compound	symmetry	functional	result
FeRuPt6	C2/m	r²SCAN	E above hull 63 meV/atom; E_coh 5.75 eV per atom; Fermi-level density of states 0.81 per eV per atom; γ_bare 15.20 mJ/(mol K²); mass per unit volume 18.6 g/cm³; ΔHf (incl. SOC) -0.104 eV per atom
Ru3Rh2Co2	C2/m, #12	PBEsol+DMFT	electronic specific heat coefficient Cel/T 35.791 mJ/(mol K²)
SrIrO4	Pbcm, #57	r²SCAN	E above hull 13 meV/atom; E_coh 5.00 eV per atom; Fermi-level density of states 0.11 per eV per atom; γ_bare 1.62 mJ/(mol K²); mass per unit volume 7.58 g/cm³; ΔHf (incl. SOC) -1.641 eV per atom
Mg2TiPd3	P4/mmm, #123	r²SCAN	E above hull 9 meV/atom; E_coh 4.05 eV per atom; Fermi-level density of states 0.70 per eV per atom; γ_bare 9.96 mJ/(mol K²); mass per unit volume 7.23 g/cm³